1. InGaPSb [R3m]: rev-vdW-DF2 conventional cell volume (hexagonal axes) 338.0 Å³, number of atoms in the cell 12
2. Cu4AuRh [F-43m]: optB86b-vdW volume of the conventional unit cell 310.5 Å³, number of atoms in the cell 24
3. Sn6HgAs18 [R-3m]: r2SCAN+rVV10 volume of the conventional unit cell (hexagonal axes) 1908 Å³, number of formula units Z 3
4. TlRb2CsCl4 [P2/m]: r2SCAN conventional cell volume 296.5 Å³, number of formula units Z 1